Calculated properties

Within r²SCAN with HSE06 band edges, Al on Sn's site in SnTe3O8 (Ia-3) (remark: further charges may be stable) is found to have an emission width at 300 K (electron capture at charge 0) of 0.68 eV.